compound  space group  functional  remark  result
Ca₂CuN₂  I4/mmm, no. 139  r²SCAN  -  ρ 3.70 g/cm3
1L-WTe₂/1L-MoTe₂  -  r²SCAN+rVV10 with HSE06 band edges  this method failed a lab check: barrier for holes  valence-band edge of MoTe₂ above that of WTe₂ -0.318 eV
amorphous Ta58Hf26Zn9Nb7 oxide  -  r²SCAN with HSE06's shift  a learned potential made the glass  theoretical E_Tauc 4.576 eV; n(633 nm) 2.107
InAs0.8125P0.0625Sb0.125/GaSb on GaSb(001)  -  HSE06 + SOC  -  conduction-band edge of GaSb above that of InAs₀.₈₁₂₅P₀.₀₆₂₅Sb₀.₁₂₅ 0.844 eV; valence-band edge of InAs₀.₈₁₂₅P₀.₀₆₂₅Sb₀.₁₂₅ above that of GaSb -0.431 eV; theoretical energy gap of InAs₀.₈₁₂₅P₀.₀₆₂₅Sb₀.₁₂₅ 0.176 eV; theoretical energy gap of GaSb 0.589 eV